Simulation summary

With r2SCAN+rVV10 with HSE06 band edges, we obtain for the H interstitial (H_i) in TlGeS2 (No. 62) (in the growth environment that most promotes this defect) a formation energy at the VBM for charge state +1 of -0.25 eV and a formation energy at the VBM for charge state -1 of 2.85 eV. Calculations on the H interstitial (H_i) in AgZnPS4 (No. 33) (in the growth environment that most promotes this defect) with r2SCAN with HSE06 band edges (remark: further charges may be stable) yield a formation energy at the VBM for charge state +1 of -0.05 eV, a formation energy at the VBM for charge state 0 of 2.08 eV and a formation energy at the VBM for charge state -1 of 3.62 eV. With r2SCAN with HSE06 band edges, we obtain for a substitutional K impurity at the Ba site (K_Ba) in Ba3Bi2(PO4)4 (No. 15) (Wyckoff position 8f (0.22, 0.06, 0.77), at the chemical potential limit most favorable to the defect) (remark: further charges may be stable) a formation energy at the VBM for charge state 0 of 1.35 eV and a formation energy at the VBM for charge state -1 of 2.88 eV. Calculations on the H interstitial (H_i) in Cu2InGaO4 (No. 164) (in the growth environment that most promotes this defect) with r2SCAN with HSE06 band edges yield a formation energy at the VBM for charge state +1 of 0.56 eV.